{"compound": "CuSn₃Ge₈Te₁₂", "space_group": "Cm", "method": "r²SCAN+rVV10", "bulk modulus B_0 [GPa]": 33}
{"compound": "LaBiSe", "space_group": "P4/nmm", "method": "r²SCAN+rVV10", "interband contribution to ε_2 at 3 eV": 11, "interband contribution to ε_2 at 5 eV": 8.8}